First-principles data

| crystal | space group | theory | electron effective mass m* [mₑ] |
|---|---|---|---|
| RbNa2TlBr6 | R3 | r2SCAN+rVV10 | 1.20 |
| MgCdZnTeSe2 | Pm | DFT-PBEsol | 0.10 |